Calculated properties

r²SCAN+U predicts that Bi2NiMnO6 in P21/c has a mean Bader charge (Bi) of 1.99 e, a mean Bader charge (Ni) of 1.35 e, a mean Bader charge (Mn) of 1.98 e and a mean Bader charge (O) of -1.22 e.
r²SCAN+rVV10 gives monoclinic C15H20N2O2 in C2 a mean Bader charge (C) of 0.13 e, a mean Bader charge (H) of 0.15 e, a mean Bader charge (O) of -1.25 e and a mean Bader charge (N) of -1.24 e.
r2SCAN gives Ca3Pt3Tl2Pb in Amm2 a mean Bader charge (Ca) of 1.41 e, a mean Bader charge (Pt) of -1.35 e, a mean Bader charge (Tl) of -0.10 e and a mean Bader charge (Pb) of 0.02 e.
r²SCAN+rVV10 gives triclinic BaAg2SiTeSe3 in P1 a mean Bader charge (Ag) of 0.25 e, a mean Bader charge (Ba) of 1.48 e, a mean Bader charge (Si) of 1.93 e, a mean Bader charge (Te) of -0.67 e and a mean Bader charge (Se) of -1.08 e.
r²SCAN+rVV10 predicts that tetragonal Ca4Ag3Bi8 in P-4m2 has a mean Bader charge (Ca) of 1.37 e, a mean Bader charge (Ag) of -0.42 e and a mean Bader charge (Bi) of -0.53 e.
r2SCAN predicts that tetragonal Pd4Zn2GaSn in P4/mmm has a mean Bader charge (Pd) of -0.54 e, a mean Bader charge (Zn) of 0.49 e, a mean Bader charge (Ga) of 0.58 e and a mean Bader charge (Sn) of 0.60 e.
r²SCAN+rVV10 predicts that orthorhombic Ba3Bi4 in Cmcm has a mean Bader charge (Ba) of 1.24 e and a mean Bader charge (Bi) of -0.93 e.
r2SCAN predicts that orthorhombic HfMoMn in Imma has a mean Bader charge (Hf) of 1.31 e, a mean Bader charge (Mo) of -0.87 e and a mean Bader charge (Mn) of -0.44 e.
r²SCAN+rVV10 gives trigonal Cs2LiRhBr6 in P-3m1 a mean Bader charge (Cs) of 0.85 e, a mean Bader charge (Li) of 0.90 e, a mean Bader charge (Rh) of 0.72 e and a mean Bader charge (Br) of -0.56 e.
r2SCAN predicts that hexagonal Cs3Al2H9 in P63/mmc has a mean Bader charge (Cs) of 0.82 e, a mean Bader charge (Al) of 2.34 e and a mean Bader charge (H) of -0.79 e.
r2SCAN gives triclinic MnFeB in P-1 a mean Bader charge (Mn) of 0.52 e, a mean Bader charge (Fe) of 0.27 e and a mean Bader charge (B) of -0.79 e.
r2SCAN gives orthorhombic HfTi2Ir in Immm a mean Bader charge (Hf) of 0.90 e, a mean Bader charge (Ti) of 0.81 e and a mean Bader charge (Ir) of -2.52 e.
r2SCAN predicts that monoclinic CdScF5 in C2/c has a mean Bader charge (Cd) of 1.56 e, a mean Bader charge (Sc) of 2.26 e and a mean Bader charge (F) of -0.76 e.
r2SCAN gives hexagonal Pr12Re5C15 in P-62m a mean Bader charge (Pr) of 1.65 e, a mean Bader charge (Re) of 0.31 e and a mean Bader charge (C) of -1.42 e.
r2SCAN gives trigonal Ba3InTi2O9 in P-3m1 a mean Bader charge (Ba) of 1.59 e, a mean Bader charge (In) of 1.98 e, a mean Bader charge (Ti) of 2.32 e and a mean Bader charge (O) of -1.26 e.
r2SCAN predicts that tetragonal LaSc2Ag2 in P4/mbm has a mean Bader charge (La) of 0.58 e, a mean Bader charge (Sc) of 1.35 e and a mean Bader charge (Ag) of -1.64 e.